According to hybrid DFT (HSE06), monoclinic Co2LaRaO5 (C2/m, #12) has a theoretical least direct gap of 2.76 eV and a theoretical band gap with spin-orbit coupling of 2.23 eV. At the hybrid DFT (HSE06) level, Na6WP4 (P63mc) shows a theoretical least direct gap of 1.91 eV, a theoretical band gap with spin-orbit coupling of 1.80 eV and a theoretical least direct gap with spin-orbit coupling of 1.86 eV. At the hybrid DFT (HSE06) level, Sm2MgPdO6 (P21/c) (remark: 4f levels left out) shows a theoretical least direct gap of 3.42 eV and a theoretical band gap with spin-orbit coupling of 3.38 eV. At the PBEsol-1/2 level, Ca2Ge (Pnma) (on the r2SCAN structure) shows a theoretical least direct gap of 1.26 eV. At the DFT (r2SCAN) level, orthorhombic AlAgNa2P2 (Ibam, #72) shows a theoretical least direct gap of 1.53 eV. According to DFT (r2SCAN), trigonal IrTiSrO6 (P312, #149) has a theoretical least direct gap of 0.94 eV and a theoretical band gap with spin-orbit coupling of 0.68 eV. According to hybrid DFT (HSE06), NiPdO3 (Imm2) has a theoretical least direct gap of 1.14 eV. At the r2SCAN+rVV10 level, cubic CaNaAs (F-43m, #216) shows a theoretical least direct gap of 2.24 eV. At the hybrid DFT (HSE06) level, triclinic MoVFeO7 (P-1, #2) shows a theoretical least direct gap of 3.73 eV. At the r2SCAN+rVV10 level, monoclinic ZrAs2O5 (C2/c, #15) shows a theoretical least direct gap of 3.49 eV.